r²SCAN run on Mg2Zr3Pd3 (space group P63/mcm) finished: theoretical density = 7.08 g/cm3, energy relative to the most stable decomposition products = 1 meV atom⁻¹, cohesive energy (E_coh) = 4.66 eV/atom, density of states at the Fermi level = 1.00 per eV per atom
HSE06 run on orthorhombic ZrPd₂Au (space group Fmmm, orthorhombic) finished: calculated VBM–CBM gap = 0.00 eV
vdW-DF-cx run on tetragonal Lu₂MoO₆ (space group I4̄2m, tetragonal) finished: electron band mass = 2.35 m_e
r²SCAN with HSE06 band edges run on monoclinic CoP₂ (space group P2₁/c, monoclinic), oxygen incorporated on the phosphorus sublattice, Wyckoff position 4e at (0.34, 0.63, 0.13) finished: zero-phonon line for hole capture in charge state 0 = 0.54 eV, Franck–Condon shift for hole capture at charge 0 = 0.14 eV, mean energy of the phonons coupled to hole capture by a centre of charge 0 = 32 meV, lower-bound estimate of the Huang–Rhys parameter S for hole trapping in charge state 0 = 4.3, classical energy barrier for hole capture by multiphonon emission at charge 0 = 0.29 eV, emission peak energy for radiative hole capture in charge state 0 = 0.40 eV
r²SCAN run on cubic Mg₈Ni₄B (space group Fd3̄m, cubic) finished: average Mg Bader charge = 1.45 e, average Ni Bader charge = -2.75 e, average B Bader charge = -0.65 e
r²SCAN+U run on CoCrWO6 (space group P42nm) (remark: without LO-TO splitting) finished: highest-frequency Γ mode without LO–TO splitting = 861 cm-1
PET-OMAD-S (machine-learned potential) run on cubic Ba₂Sb (space group Fm3̄m, cubic) (remark: without LO-TO splitting) finished: highest-frequency Γ mode without LO–TO splitting = 107 cm-1
r²SCAN run on tetragonal AgCuCdSiS₄ (space group I4̄, tetragonal), (001) slab, terminated by Cu (out of AgCu) over 2 S, from the bulk band edges finished: surface electron affinity = 3.96 eV